First-principles data

According to r²SCAN, Ag5F4I in I4/m (remark: doubtful: two programs disagree under PBEsol) has an avg. NN distance at the I site (6 neighbors) of 2.786 Å.